With DFT (r2SCAN), we obtain for the (110) surface of Zr2Ni2In [P4/mbm] (ending in half a plane of In over Zr) a shift of the outer In atoms toward the vacuum, relative to the slab midplane of -0.05 Å.
Calculations on BaGe2In2 [I4/mmm, #139] with DFT (r2SCAN) yield a Ba 5p electron count per atom (filled states) of 6.0, an occupied Ba 5p band center relative to the Fermi level of -14.23 eV, an In 5s electron count per atom (filled states) of 1.1, an occupied In 5s band center relative to the Fermi level of -6.10 eV, an In 5p electron count per atom (filled states) of 2.2 and an occupied In 5p band center relative to the Fermi level of -3.66 eV.
Calculations on CaNi4Si2 [P42/mnm] with DFT (r2SCAN) yield a Re(ε) at 633 nm of -6.9 and an imaginary dielectric function ε_2(633 nm) of 18.
Calculations on Al2AsIn3Sb4 [R3m, #160] with BEEF-vdW yield a frequency of the lowest Γ-point optical mode (negative values denote imaginary frequencies) of 23.80 1/cm.
With MACE-MPA-0 (machine-learned potential), we obtain for AlMg2O8Sc3 [R-3m, #166] a frequency of the lowest Γ-point optical mode (negative values denote imaginary frequencies) of 138.3 1/cm.
With DFT-PBEsol, we obtain for Ge3NiPd3Ti2 [Amm2, #38] (biaxial ε_∥ = -2.25%, (001) plane) a V/N of 14.5 Å3/atom.
Calculations on Ag2Cr2PdS6 [C2/m, #12] with DFT (r2SCAN) yield a m_e* (DOS) of 3.0 m₀, a N_c at 300 K of 1.3e+20 per cm³, a CB1–CB2 separation within the CBM spin channel of 0.00 eV, a hole mass of 2.1 m₀, a hole DOS effective mass of 2.7 m₀ and an effective valence band density of states (300 K) of 1.1e+20 per cm³.
Calculations on NbO4Pu [C2/c, #15] with r²SCAN+U yield an average Pu Bader charge of 2.23 e, an average Nb Bader charge of 2.78 e and an average O Bader charge of -1.25 e.
With DFT-PBEsol, we obtain for C6VZr5 [C2/m, #12] a V/N of 12.1 Å3/atom.
Calculations on BiCZr6 [R-3, #148] (constrained to the Zr6CSb lattice) with SevenNet-0 (machine-learned potential) yield a bulk modulus of 78 GPa.
Calculations on rock-salt HfC [Fm-3m] with DFT (r2SCAN) yield a bare conduction-electron plasma energy E_p of 3.68 eV, a lowest plasmon excitation energy of 16.40 eV, an absorptance averaged over the solar spectrum in the opaque limit of 52 %, a luminous transmittance of a 10 nm thick film of 33 % and an interband ε_2 averaged over 800–2500 nm of 24.
With DFT (r2SCAN), we obtain for AuZn8 [I4/mmm] (remark: elastically unstable) an elastic constant C11 of 107 GPa, an elastic constant C12 of 110 GPa, an elastic constant C13 of 76.5 GPa, an elastic constant C33 of 138 GPa, an elastic constant C44 of -12.3 GPa and an elastic constant C66 of 26.5 GPa.
With LAK, we obtain for ruthenium monophosphide (RuP) [Pnma, #62] a density of states within about 0.4 eV of the Fermi energy of 0.411 states/eV per atom.
Calculations on STe2Zr [P2_1/m, #11] (constrained to the TiTe2S lattice) with HSE06+D3(BJ) yield a density of states within about 0.2 eV of the Fermi energy of 0.152 states/eV per atom.
Calculations on Ag substituting for Mn in MnBiVO5 [P1] (1 in 4) with hybrid DFT (HSE06) yield a substitution energy of 3.94 eV.
With DFT (r2SCAN), we obtain for scandium sesquiselenide (Sc2Se3) [Immm, #71] a gravimetric heat capacity at constant volume (298 K) of 0.360 J/(g K).